| crystal | space group | theory | result |
|---|---|---|---|
| Na2NiSnO4 | P2/m, monoclinic | r2SCAN+U | volume of the unit cell 89.76 Å³; number of atoms in the cell 8 |
| CsKAgInCl6 | P4/nmm, tetragonal | PBEsol | volume of the unit cell (Z = 2) 563.4 Å³ |
| MgHfNi4 | F-43m, cubic | PBEsol | volume of the unit cell 308.1 Å³; number of atoms in the cell 24 |
| W2Au3Zn | P4/mmm, tetragonal | LDA | volume of the unit cell 92.26 Å³; number of formula units Z 1; volume per atom 15.38 Å³ |